crystal  symmetry  case  functional  net spin moment change of the simulation cell after inserting one boron atom [μ_B]
Hf₂Al₄C₅  R3̄m  B interstitial  r2SCAN  0.00